[r2SCAN+rVV10] CdZnSeS in Pmc2_1: shear modulus = 21 GPa, Young's modulus = 58 GPa
[r2SCAN+rVV10] Pt3S2 in Immm: shear modulus = 44 GPa, Young's modulus = 122 GPa